According to GFN1-xTB (tight binding), MoWS3Se (No. 156) has a unit cell volume of 106.4 Å³, a number of formula units Z of 1 and a volume per atom of 17.73 Å³.